First-principles data

TiZr2Mg3N6 in C2/m by HSE06 + SOC => intrinsic conductivity normalised by the relaxation time τ at 900 K 0.00025 ×10¹⁸ per Ω m s
Sc2TiN in Immm by PBEsol => frequency of the lowest Γ-point optical mode (negative values denote imaginary frequencies) 211.8 cm-1
CdMnInBr5 in C2/c by r2SCAN+U+rVV10 => mean Mn spin magnetic moment including the spin polarization it induces 5 Bohr magnetons
Cs4H4TeSSe2 in Cm by SevenNet-0+D3(BJ) (machine-learned potential) => bulk modulus 9 GPa
Rh2Al9 in P21/c, at 600 K by r2SCAN (remark: metallic, and in good metals electrons carry most of the heat; the lattice part leaves out scattering by electrons, so may be too high) => single-grain lattice thermal conductivity κ_l (a axis, 100 nm grain) 1.2 W m⁻¹ K⁻¹, lattice thermal conductivity κ_L of an individual 100 nm crystallite along the b axis 1.2 W m⁻¹ K⁻¹, phonon thermal conductivity in the c direction inside one 100 nm grain 1.2 W m⁻¹ K⁻¹
CuSeS in Pmn21 by HSE06 => theoretical band gap 0.00 eV [expt.: CuSeS (phase not stated): band gap 0 eV (a metal, no gap)]
La6In5Ge in Cmmm by r2SCAN => density of states at the Fermi level 0.72 per eV per atom
Al2MnCoBa2F14 in C2/c by r2SCAN+U => single-crystal elastic constant C44 29.2 GPa, single-crystal elastic constant C55 30.1 GPa, single-crystal elastic constant C66 31.2 GPa, single-crystal elastic constant C15 -6.5 GPa, single-crystal elastic constant C25 -3.0 GPa, single-crystal elastic constant C35 4.9 GPa
mangangordonite (MnAl2(PO4)2(OH)2·8H2O) by HSE06 => theoretical band gap 5.32 eV
CuSe2O5 in Pbcn by r2SCAN+U => 3d orbital population per Cu atom (occupied states) 9.1, mean energy of the filled copper 3d states measured from the valence band edge -3.61 eV, 4p orbital population per Se atom (occupied states) 2.0, mean energy of the filled selenium 4p states measured from the valence band edge -5.17 eV, 2p orbital population per O atom (occupied states) 4.8, mean energy of the filled oxygen 2p states measured from the valence band edge -3.17 eV
Zr3Co2B2N3 in I4/mmm by r2SCAN => average interband dielectric loss factor ε″ over the 800–2500 nm band 14
Zn3Mg3S4Se2 in P3m1, antimony substitutional on zinc (SbZn) (site 2 of 3), 1 of 12 replaced by r2SCAN+D3(BJ) => total spin moment m_s of the cell 1 Bohr magnetons, max. atomic spin moment m_s 0.329 Bohr magnetons
PaHTeBr in R3m by r2SCAN+rVV10 => density of states at the Fermi level 0.55 per eV per atom
Mn4ZrTa in F-43m by PBEsol+DMFT => largest paramagnetic-state d-shell local moment at long times 0.753 Bohr magnetons, largest equal-time local magnetic moment of any d shell 2.142 Bohr magnetons, quasiparticle mass enhancement 1/Z 1.730
AuAg3Pt2 in P-3m1 by r2SCAN => single-crystal elastic constant C11 264 GPa, single-crystal elastic constant C12 124 GPa, single-crystal elastic constant C13 112 GPa, single-crystal elastic constant C33 238 GPa, single-crystal elastic constant C44 29.9 GPa, single-crystal elastic constant C14 -13.5 GPa
Sn8SSe3Te4 in R-3m, on the lattice of Pb8SSe3Te4 by HSE06 => theoretical band gap 0.20 eV